r2SCAN gives Ca₃Mg₆Ge₂Si₃ [P6₃/m, #176] a bulk elastic modulus of 55 GPa.
r2SCAN+rVV10 predicts that HfNbTe₄ [P3̄m1, #164] has a K of 27.9 GPa.